At the r2SCAN meta-GGA level, a Pb dopant on an In site (PbIn) in TlSe-type InGaTe2 (1 in every 8 substituted) shows a lattice constant a of 8.561 Å, a lattice constant c of 6.737 Å, a mean distance from the doped site to its 10 nearest neighbours of 3.559 Å and a change in volume per atom of -0.313 %. Experimentally, BiVO4 (C2/c) has a bulk modulus of 150 GPa. According to r2SCAN meta-GGA, BiVO4 (bismuth vanadium oxide) in Pbcn has a highest mode slope of -2.5 cm-1/GPa, a highest mode Gruneisen parameter of -0.24 and a bulk modulus of 87 GPa. At the r2SCAN meta-GGA level, Ca4AgIn intermetallic in P21/m shows a mean Bader charge (Ca) of 1.23 e, a mean Bader charge (Ag) of -2.21 e and a mean Bader charge (In) of -2.71 e. According to r2SCAN meta-GGA, Y2MgFe2 intermetallic in P4/mbm has a theoretical band gap of 0.00 eV.